DFT results

Q: What does DFT-HSE06 give for ordered In0.5Ga0.5Se (space group #31)?
A: The computed smallest direct gap is 1.973 eV.

Q: What does DFT-r2SCAN give for MnFe4Ga (space group #2)?
A: The density is 7.70 g/cm³, the energy above competing phases is 49 meV/atom, the cohesive energy is 4.17 eV/atom and the states at Fermi level is 0.57 per eV per atom.

Task: estimate the DFT-r2SCAN result for Ba8Pd2Pt3 (space group #12).
Answer: nearest neighbours (Ba–Pt) 3.05 Å and nearest neighbours (Ba–Pd) 3.19 Å

Task: estimate the DFT-PBEsol result for Cu2SiP2 (space group #122).
Answer: computed band gap 0.0 eV

Q: What does PBE+D3 give for alpha-Bi2O2(SeO3) (space group #39) (remark: of the electrons alone, at long wavelengths)?
A: The refractive index is 2.28 and the birefringence is 0.132.

Q: What does r2SCAN+rVV10 shifted to the HSE06 gap give for RaSrPo2 (space group #166)?
A: The refractive index at long wavelengths is 2.51, the electronic permittivity is 6.31, the refractive index at 589 nm is 2.87, the birefringence at long wavelengths is 0.016, the birefringence at 589 nm is 0.047 and the onset of direct absorption at 1 per μm is 2.29 eV.

Task: estimate the DFT-r2SCAN result for Hf4NiCuSb2 (space group #6).
Answer: computed band gap 0.0 eV

Q: What does DFT-HSE06 give for Ca on Ga's site in β-Ga2O3 (space group C2/m)?
A: The net spin moment (charge +1) is 2 μB, the net spin moment (charge 0) is 1 μB and the net spin moment (charge -1) is 0 μB.